Calculated properties

| crystal | symmetry | method | result |
|---|---|---|---|
| tetragonal Sc3CoGa2 | P4/mmm | r2SCAN meta-GGA | total spin moment 0.00 μB per formula unit |
| hexagonal Sc2SbTe | P6_3/mmc | r2SCAN meta-GGA | total spin moment 0.00 μB/formula unit |
| tetragonal LiTiF4 | I4_1md | r2SCAN meta-GGA | total magnetic moment 0.00 μB/formula unit |
| orthorhombic SrNiIr | Imma | r2SCAN meta-GGA | total magnetic moment 0.32 μB per formula unit |